DFT results

r2SCAN gives monoclinic ZrHf5N4 (space group C2/m) a surface energy γ of the lowest-energy face in its most stable termination at the nitrogen-rich limit of 1.69 J/m^2.